Calculated properties

At the GGA-PBEsol level, Al$_{2}$AsSb (space group R3m) shows a cell volume V (hexagonal axes) of 312.5 Å³ and a number of formula units Z of 3.